Calculated properties

Calculations on La3Ni2Sn7 (Cmmm) with DFT-r2SCAN yield a heat of formation of -0.61 eV atom⁻¹.

Calculations on Ag1 Cs1 (#109) with derived from r2SCAN and from the RPA on formation and cohesion (on r2SCAN's orbitals) yield an unsigned error in the DFT E_form relative to RPA of 0.08 eV atom⁻¹.

Calculations on As2 Ba1 Sr1 Zn1 (#36) with r2SCAN and r2SCAN+rVV10 (remark: signs depend on the cell's orientation) yield an electro-optic coefficient r33 of 1.16 pm/V, an electro-optic coefficient r13 of -0.91 pm/V, an electro-optic coefficient r51 of -0.80 pm/V, an electro-optic coefficient r42 of 0.36 pm/V and an electro-optic coefficient r23 of -0.25 pm/V.

With DFT-r2SCAN, we obtain for As2 Ba1 Co1 Rh1 (#119) a maximum integrated spin magnetization within an atomic sphere of 1.46 μB.